Simulation summary

Mo2Pd2GeSi [Pmc21]
functional: vdW-DF3-opt1
cell volume: 174.8 Å³
number of atoms in the cell: 12
volume per atom: 14.57 Å³

In2GaAlSbAs3 [P1]
functional: HSE06
unit-cell volume: 216.1 Å³
number of formula units Z: 1
volume per atom: 27.02 Å³

HgSSeZn [P3m1]
functional: Stillinger-Weber (force field)
volume of the conventional unit cell: 191.1 Å³
number of formula units Z: 2
volume per atom: 23.89 Å³

GaLa2Pd [P4/mmm]
functional: PET-OMat-S (machine-learned potential)
cell volume V: 104.0 Å³
number of atoms in the cell: 4

AlNO4 [Cmme]
functional: r2SCAN+rVV10
cell volume V: 249.6 Å³
number of formula units Z: 4

Ba2ZrSnO6 [P4/mmm]
functional: PBE
unit cell volume: 149.4 Å³
number of atoms in the cell: 10
volume per atom: 14.94 Å³

Co2HfSb4Si8Zr [I422]
functional: r2SCAN
unit cell volume: 610.9 Å³
number of formula units Z: 2

NbMoS4 [P-6m2]
functional: GFN1-xTB (tight binding)
remark: doubtful: it relaxed to a cell whose proportions differ from the given one's by over 8%
cell volume (Z = 1): 102.2 Å³